Simulation summary

PBEsol run on triclinic RbLi2BiBr3Cl3 (space group P1), +0.5% biaxial strain in the (100) plane finished: cell volume per atom = 31.6 Å³ per atom
r2SCAN+rVV10 run on monoclinic C13H9N5O5Zn (space group C2/c) finished: cell volume per atom = 9.5 Å³ per atom
BEEF-vdW run on ZnAlPSe (space group R3m) finished: cell volume per atom = 22.2 Å³ per atom
r2SCAN run on cubic PtGeTe (space group P2_13) finished: cell volume per atom = 20.8 Å³ per atom